r2SCAN+rVV10 predicts that C8H7BrO3 (space group C2/c) has a field gradient Vzz (Br) of 75.5 ×10²¹ V/m², a field gradient's asymmetry (Br) of 0.03, a quadrupole coupling size (Br) of 564 MHz and a highest NQR line (Br) of 282 MHz.
AM05 predicts that P1 Sb2 Y3 (space group P-3m1) (+0.75% biaxial strain in the (0001) plane) has a density of states within about 0.2 eV of the Fermi level of 0.180 states/eV per atom, an energy relative to the unstrained cell of 0.942 meV/atom and a mean in-plane stress, positive in tension of 0.802 GPa.